Calculated properties

Calculations on Ca2Ge (Pnma) with r2SCAN with HSE06 band edges yield a p type limit above valence band of -0.69 eV and a n type limit below conduction band of -0.51 eV.
With r2SCAN with HSE06 band edges, we obtain for K4Er3ScO8 (R-3m) (remark: only lower bounds) a p type limit above valence band of 0.43 eV and a n type limit below conduction band of 1.48 eV.